DFT results

| formula | space group | case | theory | remark | result |
|---|---|---|---|---|---|
| ordered Mg0.5Hg0.5SnP2 | I-4, no. 82 | magnesium antisite on the tin site, site 2d at 0 0.5 0.75, in the growth that favours it most | r²SCAN+rVV10 with HSE06 band edges | further charges may be stable | ΔE_f(q = -1) with the Fermi energy at the VBM 2.64 eV; ΔE_f(q = -2) with the Fermi energy at the VBM 3.02 eV |
| Sc11Nb3O24 | P1 | Sc vacancy, site 1a at 0.02 0.8 0.68, in the growth that favours it most | r²SCAN with HSE06 band edges | - | ΔE_f(q = +3) with the Fermi energy at the VBM 2.01 eV; ΔE_f(q = +2) with the Fermi energy at the VBM 2.39 eV; ΔE_f(q = +1) with the Fermi energy at the VBM 3.72 eV; ΔE_f(q = 0) with the Fermi energy at the VBM 5.02 eV; ΔE_f(q = -2) with the Fermi energy at the VBM 8.20 eV; ΔE_f(q = -3) with the Fermi energy at the VBM 9.62 eV |
| Er2Ge2O7 | P41212, no. 92 | oxygen self-interstitial, in the growth that favours it most | r²SCAN with HSE06 band edges | further charges may be stable | ΔE_f(q = +2) with the Fermi energy at the VBM 1.09 eV; ΔE_f(q = +1) with the Fermi energy at the VBM 1.64 eV; ΔE_f(q = 0) with the Fermi energy at the VBM 2.68 eV; ΔE_f(q = -1) with the Fermi energy at the VBM 5.30 eV; ΔE_f(q = -2) with the Fermi energy at the VBM 7.99 eV |
| CuFSSr | P4/nmm, no. 129 | fluorine monovacancy, in the growth that favours it most | r²SCAN with HSE06 band edges | - | ΔE_f(q = +1) with the Fermi energy at the VBM 0.48 eV; ΔE_f(q = 0) with the Fermi energy at the VBM 2.51 eV; ΔE_f(q = -1) with the Fermi energy at the VBM 5.87 eV |
| Cu3TaTe4 | P-43m | Ti on Ta's site, in the growth that favours it most | r²SCAN+rVV10 with HSE06 band edges | - | ΔE_f(q = 0) with the Fermi energy at the VBM 0.47 eV; ΔE_f(q = -1) with the Fermi energy at the VBM 0.57 eV |
| bixbyite In2O3 | Ia-3 | Sb on In's site, site 8a at 0 0 0, in the growth that favours it most | r²SCAN with HSE06 band edges | further charges may be stable | ΔE_f(q = +2) with the Fermi energy at the VBM -5.13 eV; ΔE_f(q = +1) with the Fermi energy at the VBM -2.63 eV; ΔE_f(q = 0) with the Fermi energy at the VBM -0.06 eV |
| double perovskite MoO6Sr2Zn | I4/m, no. 87 | molybdenum monovacancy, in the growth that favours it most | r²SCAN with HSE06 band edges | - | ΔE_f(q = +4) with the Fermi energy at the VBM 0.51 eV; ΔE_f(q = +3) with the Fermi energy at the VBM 1.35 eV; ΔE_f(q = +1) with the Fermi energy at the VBM 4.80 eV; ΔE_f(q = -1) with the Fermi energy at the VBM 8.83 eV; ΔE_f(q = -2) with the Fermi energy at the VBM 10.70 eV; ΔE_f(q = -3) with the Fermi energy at the VBM 13.20 eV |
| Ba2MgC6O6N6 | R-3 | Mg vacancy, in equilibrium with the phases into which the crystal would decompose | r²SCAN with HSE06 band edges | further charges may be stable | ΔE_f(q = -1) with the Fermi energy at the VBM 7.28 eV; ΔE_f(q = -2) with the Fermi energy at the VBM 8.84 eV |
| O3SrTi | Imma, no. 74 | substitutional chlorine on the oxygen site, site 8g at 0.25 0.51 0.25, in the growth that favours it most | r²SCAN with HSE06 band edges | further charges may be stable; By its imaginary polar vibration the perfect crystal would distort at 0 K, and these numbers are for the undistorted form | ΔE_f(q = 0) with the Fermi energy at the VBM 2.64 eV |
| ordered Ga0.8Al0.2Sb | R3m, no. 160 | antimony self-interstitial, in the growth that favours it most | r²SCAN+rVV10 with HSE06 band edges | - | ΔE_f(q = +1) with the Fermi energy at the VBM 2.80 eV; ΔE_f(q = 0) with the Fermi energy at the VBM 3.19 eV; ΔE_f(q = -1) with the Fermi energy at the VBM 3.64 eV |
| C3H12NNaO8P2 | P-1 | Cl on O's site, site 2i at 0.36 0.3 0.97, in equilibrium with the phases into which the crystal would decompose | r²SCAN+rVV10 with HSE06 band edges | - | ΔE_f(q = +1) with the Fermi energy at the VBM -2.00 eV; ΔE_f(q = -1) with the Fermi energy at the VBM 4.42 eV |
| C | Fd-3m, no. 227 | nitrogen interstitial, in the growth that favours it most | r²SCAN with HSE06 band edges | - | ΔE_f(q = +1) with the Fermi energy at the VBM 10.08 eV; ΔE_f(q = 0) with the Fermi energy at the VBM 10.83 eV; ΔE_f(q = -1) with the Fermi energy at the VBM 14.90 eV |
| BaZrO3 | R-3c | Cl on O's site, in the growth that favours it most | r²SCAN with HSE06 band edges | further charges may be stable | ΔE_f(q = 0) with the Fermi energy at the VBM 3.40 eV |
| Ba2Nb2O7 | Cmc21 | interstitial O, in the growth that favours it most | r²SCAN with HSE06 band edges | further charges may be stable | ΔE_f(q = +3) with the Fermi energy at the VBM -1.79 eV; ΔE_f(q = +2) with the Fermi energy at the VBM -0.44 eV; ΔE_f(q = +1) with the Fermi energy at the VBM 0.88 eV; ΔE_f(q = 0) with the Fermi energy at the VBM 2.43 eV; ΔE_f(q = -1) with the Fermi energy at the VBM 4.49 eV; ΔE_f(q = -2) with the Fermi energy at the VBM 6.51 eV |
| CaMg2N2 | P-3m1, no. 164 | substitutional carbon on the nitrogen site, in the growth that favours it most | r²SCAN with HSE06 band edges | - | ΔE_f(q = +3) with the Fermi energy at the VBM 1.64 eV; ΔE_f(q = +2) with the Fermi energy at the VBM 1.17 eV; ΔE_f(q = +1) with the Fermi energy at the VBM 1.35 eV; ΔE_f(q = 0) with the Fermi energy at the VBM 2.04 eV; ΔE_f(q = -1) with the Fermi energy at the VBM 3.49 eV |
| GeMg2O4 | Pnma, no. 62 | substitutional fluorine on the oxygen site, site 8d at 0.16 0.52 0.27, in the growth that favours it most | r²SCAN with HSE06 band edges | further charges may be stable | ΔE_f(q = +1) with the Fermi energy at the VBM -2.24 eV; ΔE_f(q = 0) with the Fermi energy at the VBM 2.02 eV; ΔE_f(q = -1) with the Fermi energy at the VBM 6.21 eV |
| As2CuGa3Se2 | P-4m2, no. 115 | substitutional nitrogen on the selenium site, in the growth that favours it most | r²SCAN with HSE06 band edges | - | ΔE_f(q = 0) with the Fermi energy at the VBM 2.65 eV; ΔE_f(q = -1) with the Fermi energy at the VBM 2.79 eV |
| Ag2HgI4 | P-42m | Sr on Ag's site, in equilibrium with the phases into which the crystal would decompose | r²SCAN+rVV10 with HSE06 band edges | - | ΔE_f(q = +1) with the Fermi energy at the VBM 0.17 eV; ΔE_f(q = 0) with the Fermi energy at the VBM 1.32 eV; ΔE_f(q = -1) with the Fermi energy at the VBM 2.72 eV |
| Cu2Na2S4Zr | C2/m, no. 12 | substitutional magnesium on the copper site, in the growth that favours it most | r²SCAN with HSE06 band edges | further charges may be stable | ΔE_f(q = +1) with the Fermi energy at the VBM 0.47 eV |
| NaO2Pr | I41/amd, no. 141 | substitutional zirconium on the praseodymium site, in the growth that favours it most | r²SCAN with HSE06 band edges | further charges may be stable | ΔE_f(q = +1) with the Fermi energy at the VBM -2.75 eV; ΔE_f(q = 0) with the Fermi energy at the VBM 1.57 eV |
| AgAsGa2Se2 | I-4m2, no. 119 | hydrogen interstitial, in the growth that favours it most | r²SCAN+rVV10 with HSE06 band edges | further charges may be stable | ΔE_f(q = +1) with the Fermi energy at the VBM 1.03 eV; ΔE_f(q = -1) with the Fermi energy at the VBM 2.79 eV |
| LiNbO3-type MgO3Ti | - | titanium monovacancy, in the growth that favours it most | r²SCAN with HSE06 band edges | further charges may be stable | ΔE_f(q = -2) with the Fermi energy at the VBM 10.82 eV; ΔE_f(q = -3) with the Fermi energy at the VBM 12.39 eV; ΔE_f(q = -4) with the Fermi energy at the VBM 14.57 eV |
| BrNTh | P4/nmm, no. 129 | thorium self-interstitial, in the growth that favours it most | r²SCAN+rVV10 with HSE06 band edges | - | ΔE_f(q = +4) with the Fermi energy at the VBM -1.19 eV; ΔE_f(q = +3) with the Fermi energy at the VBM 0.10 eV; ΔE_f(q = +2) with the Fermi energy at the VBM 3.06 eV; ΔE_f(q = +1) with the Fermi energy at the VBM 4.65 eV; ΔE_f(q = 0) with the Fermi energy at the VBM 7.28 eV; ΔE_f(q = -1) with the Fermi energy at the VBM 10.28 eV |
| 3C-SiC | F-43m | interstitial H, in the growth that favours it most | r²SCAN with HSE06 band edges | - | ΔE_f(q = +1) with the Fermi energy at the VBM 1.29 eV; ΔE_f(q = -1) with the Fermi energy at the VBM 4.90 eV |
| barytocalcite Ba0.5Ca0.5CO3 | - | substitutional chlorine on the oxygen site, site 2e at 0.64 0.25 0.51, in the growth that favours it most | r²SCAN with HSE06 band edges | further charges may be stable | ΔE_f(q = +1) with the Fermi energy at the VBM -0.11 eV; ΔE_f(q = 0) with the Fermi energy at the VBM 3.22 eV; ΔE_f(q = -1) with the Fermi energy at the VBM 6.80 eV |
| CdCu2GeSe2Te2 | Fmm2, no. 42 | selenium antisite on the tellurium site, in the growth that favours it most | r²SCAN+rVV10 with HSE06 band edges | - | ΔE_f(q = 0) with the Fermi energy at the VBM -0.03 eV |
| BrHORb2 | P21/m, no. 11 | substitutional sulfur on the bromine site, in the growth that favours it most | r²SCAN+rVV10 with HSE06 band edges | - | ΔE_f(q = +1) with the Fermi energy at the VBM 0.83 eV; ΔE_f(q = 0) with the Fermi energy at the VBM 1.65 eV; ΔE_f(q = -1) with the Fermi energy at the VBM 4.04 eV |
| BiBrCdS2 | C2/m, no. 12 | substitutional nitrogen on the sulfur site, site 4i at 0.08 0 0.76, in the growth that favours it most | r²SCAN with HSE06 band edges | further charges may be stable | ΔE_f(q = 0) with the Fermi energy at the VBM 3.69 eV; ΔE_f(q = -1) with the Fermi energy at the VBM 4.02 eV |
| Ag2SnSeS2 | Cmc21 | F on Se's site, in the growth that favours it most | r²SCAN+rVV10 with HSE06 band edges | - | ΔE_f(q = +1) with the Fermi energy at the VBM 0.89 eV; ΔE_f(q = 0) with the Fermi energy at the VBM 1.46 eV; ΔE_f(q = -1) with the Fermi energy at the VBM 2.06 eV |
| Ga5Lu3O12 garnet | - | gallium self-interstitial, in the growth that favours it most | r²SCAN with HSE06 band edges | - | ΔE_f(q = +3) with the Fermi energy at the VBM -5.58 eV; ΔE_f(q = +1) with the Fermi energy at the VBM 2.25 eV; ΔE_f(q = 0) with the Fermi energy at the VBM 7.43 eV |
| BeCN2 | I-42d | interstitial H, in the growth that favours it most | r²SCAN with HSE06 band edges | - | ΔE_f(q = +1) with the Fermi energy at the VBM -0.60 eV; ΔE_f(q = 0) with the Fermi energy at the VBM 2.63 eV; ΔE_f(q = -1) with the Fermi energy at the VBM 5.15 eV |
| Ba4Hf3O10 | I4/mmm, no. 139 | oxygen self-interstitial, in the growth that favours it most | r²SCAN with HSE06 band edges | - | ΔE_f(q = +2) with the Fermi energy at the VBM 1.68 eV; ΔE_f(q = +1) with the Fermi energy at the VBM 2.43 eV; ΔE_f(q = 0) with the Fermi energy at the VBM 1.62 eV; ΔE_f(q = -1) with the Fermi energy at the VBM 4.51 eV; ΔE_f(q = -2) with the Fermi energy at the VBM 6.51 eV |